Calculated properties

Crystal  Symmetry  System  Method  Remark  Result  measured
CdAgCl₃  P3̄1m, trigonal  -  DFT (r2SCAN)  -  density 4.355 g/cm³; mean distance to the nearest neighbour 2.532 Å; lattice constant a 6.875 Å; lattice constant c 6.086 Å; mean distance from the Cd site to its 6 nearest neighbours 2.646 Å  -
amorphous Fe70P25Cr5  -  -  DFT (r2SCAN)  a learned potential made the glass  density 6.909 g/cm³; mean coordination 12.01; mean bond length 2.564 Å; formation energy -0.141 eV/atom  -
a-Zn–Ge–In–Sn–O (24.7 at.% Zn, 9.4 at.% Ge, 6 at.% In, 2.6 at.% Sn and 57.4 at.% O)  -  -  r²SCAN+rVV10  a learned potential made the glass  density 5.55 g/cm³  -
amorphous Zn56Mg20Sn16Ga8 oxide  -  -  r²SCAN+rVV10  a learned potential made the glass  density 5.388 g/cm³; Young's modulus 114.056 GPa; mean coordination of the cations 4.578; mean bond length 2.000 Å; formation energy -1.883 eV/atom  -
La4Mn3RuSi4  P-4m2  -  r²SCAN+rVV10  -  density 6.03 g/cm³; energy above competing phases 23 meV/atom; cohesive energy 5.09 eV/atom; states at Fermi level 0.54 per eV per atom  -
NbCo  Pnma, orthorhombic  -  DFT (r2SCAN)  -  density 8.79 g/cm³; cohesive energy 5.64 eV/atom; states at Fermi level 0.44 per eV per atom  -
TiNiFe2Ir2Al2  P-4m2  -  DFT (PBEsol)  not the ground state  density 10.82 g/cm³; mean distance to the nearest neighbour 2.519 Å; lattice constant a 4.178 Å; lattice constant c 5.772 Å; mean distance from the Ni site to its 8 nearest neighbours 2.514 Å  -
Hf4Au4In3Ga  P-43m  -  hybrid DFT (HSE06)  -  density 12.22 g/cm³; mean distance to the nearest neighbour 2.748 Å; lattice constant a 6.386 Å; mean distance from In to its 4 nearest neighbours 2.783 Å; mean distance from Ga to its 4 nearest neighbours 2.712 Å  -
ZrPdB  Cmcm, orthorhombic  -  DFT (r2SCAN)  -  density 8.40 g/cm³; energy above competing phases 101 meV/atom; cohesive energy 6.16 eV/atom; states at Fermi level 0.41 per eV per atom  -
Y₂PtAs₂  P6₃mc, hexagonal  -  DFT (r2SCAN)  -  density 7.82 g/cm³; energy above competing phases 32 meV/atom; cohesive energy 5.45 eV/atom; states at Fermi level 0.14 per eV per atom  -
a-Ge–Ti–O (29.7 at.% Ge, 3.7 at.% Ti and 66.7 at.% O)  -  -  r²SCAN+rVV10  a learned potential made the glass  density 3.61 g/cm³  -
Pt₄ZnB₂  P3̄m1, trigonal  -  DFT (r2SCAN)  -  density 15.84 g/cm³; energy above competing phases 91 meV/atom; cohesive energy 5.51 eV/atom; states at Fermi level 0.33 per eV per atom  -
a-Al–Si–Sc–O–N (26.1 at.% Al, 10.9 at.% Si, 6.5 at.% Sc, 28.3 at.% O and 28.3 at.% N)  -  -  r²SCAN+rVV10  a learned potential made the glass  density 3.18 g/cm³  -
Ti₃SnC₂ MAX phase  P6₃/mmc, hexagonal  -  DFT (r2SCAN)  -  density 5.97 g/cm³; energy above competing phases -16 meV/atom; cohesive energy 6.32 eV/atom; states at Fermi level 0.33 per eV per atom  density = 5.95 g/cm³ (theoretical density from lattice parameters)
Ti4O3N2  C2/m  -  DFT (r2SCAN)  -  density 5.07 g/cm³; energy above competing phases 94 meV/atom; cohesive energy 6.62 eV/atom; states at Fermi level 0.42 per eV per atom  -
AgGeBr3  P1  -  r²SCAN+rVV10  -  density 4.96 g/cm³; cohesive energy 2.83 eV/atom  -
Tl₂SnGeTe₄  I4̄2m, tetragonal  -  DFT (r2SCAN)  -  density 6.83 g/cm³; energy above competing phases 33 meV/atom; cohesive energy 2.78 eV/atom; states at Fermi level 0.12 per eV per atom  -
Ni4Al3Si2  R-3m  -  DFT (r2SCAN)  -  density 5.59 g/cm³; energy above competing phases 38 meV/atom; cohesive energy 4.86 eV/atom; states at Fermi level 0.29 per eV per atom  -
a-Hf–Al–La–Ti–O (17.2 at.% Hf, 8.9 at.% Al, 5.7 at.% La, 3.9 at.% Ti and 64.2 at.% O)  -  -  r²SCAN+rVV10  a learned potential made the glass  density 6.88 g/cm³  -
Ni₂AlZr₂N₅  R3m, rhombohedral  -  DFT (r2SCAN)  -  density 5.70 g/cm³; energy above competing phases 179 meV/atom; cohesive energy 5.81 eV/atom; states at Fermi level 0.09 per eV per atom  -
In₃GaSb₄  I4̄2m, tetragonal  -  r²SCAN+rVV10  -  density 5.67 g/cm³; energy above competing phases 5 meV/atom; cohesive energy 2.97 eV/atom  -
YCo₃B₂  P6/mmm, hexagonal  no spin  DFT (r2SCAN)  -  density 7.45 g/cm³; cohesive energy 5.50 eV/atom; states at Fermi level 0.55 per eV per atom  -
MnFeAl  I4mm, tetragonal  -  DFT (r2SCAN)  -  density 5.74 g/cm³  -
Cr₂MnC₃  P6̄2m, hexagonal  no spin  DFT (r2SCAN)  -  density 6.72 g/cm³; cohesive energy 5.38 eV/atom; states at Fermi level 0.496 per eV per atom  -
La₃SbSe₆  Cmc2₁, orthorhombic  -  r²SCAN+rVV10  -  density 5.56 g/cm³  -
CdIn₂Te₄  R3̄m, rhombohedral  -  r²SCAN+rVV10  -  density 6.77 g/cm³; cohesive energy 2.75 eV/atom; states at Fermi level 0.247 per eV per atom  CdIn2Te4 (defect chalcopyrite, I-4): density = 5.9 g/cm³
amorphous In88Sn12 oxide  -  -  r²SCAN+rVV10  a learned potential made the glass  density 6.80 g/cm³  -
sillenite Bi₁₂BO₂₀  -  -  DFT (r2SCAN)  -  density 9.31 g/cm³; energy above competing phases 42 meV/atom; cohesive energy 4.08 eV/atom; states at Fermi level 0.30 per eV per atom  -
ScZr₂N₃  C2/m, monoclinic  -  DFT (r2SCAN)  -  density 6.31 g/cm³; energy above competing phases 5 meV/atom; cohesive energy 7.01 eV/atom; states at Fermi level 0.27 per eV per atom  -
Sc₁₂Ni₆Te  Im3̄, cubic  -  DFT (r2SCAN)  -  density 4.59 g/cm³  -
a-Al–Si–Ta–O (14.7 at.% Al, 9.9 at.% Si, 9.6 at.% Ta and 65.8 at.% O)  -  -  a learned potential  -  density 4.009 g/cm³; number density 69.752 atoms/nm³; mean coordination of the cations 4.461  -
CaZnO2  P4/mmm  -  DFT (PBEsol)  -  density 4.859 g/cm³; mean distance to the nearest neighbour 2.262 Å; mean distance from Ca to its 6 nearest neighbours 2.273 Å; mean distance from Zn to its 6 nearest neighbours 2.273 Å  -